Computed values

compound, symmetry, system, functional, share of the heat-carrying phonons' scattering that is by four-phonon collisions at 300 K by the Boltzmann equation in HSE06 [%], free path beyond which half of the heat is carried at 300 K by the Boltzmann equation in HSE06 [nm]
Cu4InB6Se6, R-3, temperature: 300, DFT-HSE06, 12.2, 25.8